Simulation summary

According to r2SCAN+rVV10, Pd2SbSr2 in No. 15 has a plasma energy ħω_p of 1.93 eV, an rms electron group velocity at EF of 2.97 ×10⁵ m/s, a product of resistivity and mean free path of 42.1 ×10⁻¹⁶ Ω m², an ωp,min of 1.54 eV, a Drude plasma energy (maximum over directions) of 2.32 eV and a ρλ along the most favorable axis of 33.0 ×10⁻¹⁶ Ω m².
According to r²SCAN, AsMnV in No. 62 has a plasma energy ħω_p of 1.03 eV, an rms electron group velocity at EF of 1.41 ×10⁵ m/s, a product of resistivity and mean free path of 78.9 ×10⁻¹⁶ Ω m², an ωp,min of 0.94 eV, a Drude plasma energy (maximum over directions) of 1.19 eV and a ρλ along the most favorable axis of 67.4 ×10⁻¹⁶ Ω m².
At the r²SCAN level, PdZn2Zr3 in No. 123 shows a plasma energy ħω_p of 2.88 eV, an rms electron group velocity at EF of 3.06 ×10⁵ m/s, a product of resistivity and mean free path of 20.8 ×10⁻¹⁶ Ω m², an ωp,min of 2.47 eV, a Drude plasma energy (maximum over directions) of 3.06 eV and a ρλ along the most favorable axis of 19.5 ×10⁻¹⁶ Ω m².
At the r²SCAN level, AgAlGa6 in No. 2 shows a plasma energy ħω_p of 6.62 eV, an rms electron group velocity at EF of 9.69 ×10⁵ m/s, a product of resistivity and mean free path of 11.7 ×10⁻¹⁶ Ω m², an ωp,min of 5.65 eV, a Drude plasma energy (maximum over directions) of 7.15 eV and a ρλ along the most favorable axis of 10.4 ×10⁻¹⁶ Ω m².
According to r²SCAN, Zr3Zn2Ga in Cmmm has a plasma energy ħω_p of 3.36 eV, an rms electron group velocity at EF of 3.57 ×10⁵ m/s, a product of resistivity and mean free path of 17.4 ×10⁻¹⁶ Ω m², an ωp,min of 2.97 eV, a Drude plasma energy (maximum over directions) of 3.71 eV and a ρλ along the most favorable axis of 14.1 ×10⁻¹⁶ Ω m².
According to r2SCAN+U+rVV10, Br6Cs2NaNi in No. 164 has a plasma energy ħω_p of 1.09 eV, an rms electron group velocity at EF of 2.53 ×10⁵ m/s, a product of resistivity and mean free path of 108 ×10⁻¹⁶ Ω m², an ωp,min of 0.10 eV, a Drude plasma energy (maximum over directions) of 1.33 eV and a ρλ along the most favorable axis of 72.6 ×10⁻¹⁶ Ω m².
At the r²SCAN level, CoAuZn6 in P4/mmm shows a plasma energy ħω_p of 4.87 eV, an rms electron group velocity at EF of 7.53 ×10⁵ m/s, a product of resistivity and mean free path of 17.9 ×10⁻¹⁶ Ω m², an ωp,min of 2.71 eV, a Drude plasma energy (maximum over directions) of 5.65 eV and a ρλ along the most favorable axis of 14.0 ×10⁻¹⁶ Ω m².
According to r²SCAN, Au2In7Sr3 in No. 166 has a plasma energy ħω_p of 4.90 eV, an rms electron group velocity at EF of 7.48 ×10⁵ m/s, a product of resistivity and mean free path of 16.5 ×10⁻¹⁶ Ω m², an ωp,min of 4.14 eV, a Drude plasma energy (maximum over directions) of 5.23 eV and a ρλ along the most favorable axis of 14.6 ×10⁻¹⁶ Ω m².